DFT results

Compound & Symmetry & Method & Remark & Result \\
\hline
Cu$_{8}$Zn$_{2}$GaGe & P$\bar{1}$ & PBEsol & - & cell volume (12 atoms) 148.4 Å³ \\
Ag2AuSF2 & C2/c & SevenNet-0 (machine-learned potential) & doubtful: it relaxed to a cell whose proportions differ from the given one's by over 8% & unit cell volume 425.2 Å³; number of formula units Z 4 \\
HfZr$_{3}$Se$_{8}$ & R$\bar{3}$m & r2SCAN & - & volume of the unit cell (hexagonal axes, 36 atoms) 806.3 Å³ \\
NbZr2SiC4 & P3m1 & PBEsol & - & unit cell volume 112.4 Å³; number of formula units Z 1; volume per atom 14.04 Å³ \\
MgSbO3(OH) & Pm & r2SCAN & - & cell volume V (7 atoms) 68.53 Å³ \\
CsBi$_{2}$F$_{7}$ & Cmmm & PBEsol & - & unit cell volume 390.6 Å³; number of atoms in the cell 20; volume per atom 19.53 Å³ \\
D024 TiNi$_{3}$ & - & MEAM (force field) & - & cell volume V (Z = 4) 192.4 Å³; volume per atom 12.02 Å³ \\
Y4MgGe3 & P-31m & r2SCAN & - & cell volume V 384.5 Å³; number of formula units Z 2 \\
Sr$_{2}$Au$_{2}$Zn$_{3}$Si$_{3}$ & C2 & HSE06 & - & cell volume V (Z = 2) 404.5 Å³ \\
In$_{4}$P$_{3}$As & P3m1 & r2SCAN & - & cell volume 211.3 Å³; number of atoms in the cell 8; volume per atom 26.42 Å³ \\
MnFe$_{2}$IrO$_{6}$ & Ibca & HSE06 & - & conventional cell volume 843.2 Å³; number of formula units Z 8 \\
Zn4SnGeO8 & C2/m & PBEsol & - & unit cell volume (56 atoms) 621.0 Å³ \\
PrMn$_{3}$NiC & P6/mmm & PBE & - & cell volume V 163.0 Å³; number of atoms in the cell 12 \\
AuI & Cmme & HSE06+D3(BJ) & - & unit cell volume 249.0 Å³; number of atoms in the cell 8 \\
Cd$_{2}$OS & Pmmn & MACE-MPA-0 (machine-learned potential) & - & unit cell volume (Z = 2) 143.8 Å³ \\
BiTaO$_{4}$ & Cmc2$_{1}$ & SevenNet-l3i5+D3(BJ) (machine-learned potential) & - & unit cell volume (24 atoms) 333.3 Å³; volume per atom 13.89 Å³ \\
Ir$_{2}$Rh$_{2}$Cu & Cm & HISS & - & conventional cell volume (Z = 2) 132.5 Å³; volume per atom 13.25 Å³ \\
YIn3N4 & Cmc21 & r2SCAN & - & unit cell volume 518.1 Å³; number of atoms in the cell 32 \\
Sc$_{2}$O$_{3}$ & R$\bar{3}$c & PBEsol & - & volume of the conventional unit cell (hexagonal axes, 30 atoms) 345.2 Å³ \\
B$_{7}$NP$_{6}$ & I$\bar{4}$m2 & r2SCAN & - & unit-cell volume (28 atoms) 302.1 Å³ \\
Sc$_{2}$FePd & P4/mmm & HSE06 & - & volume of the unit cell (4 atoms) 65.47 Å³; volume per atom 16.37 Å³ \\
InN & P4$_{2}$/mnm & r2SCAN & - & conventional cell volume (Z = 4) 130.4 Å³ \\
Ca$_{3}$Ag & Pm$\bar{3}$m & vdW-DF3-opt1 & - & volume of the conventional unit cell (4 atoms) 119.4 Å³ \\
InGa$_{2}$AlAs$_{4}$ & I$\bar{4}$ & SCAN & - & cell volume 384.5 Å³; number of formula units Z 2 \\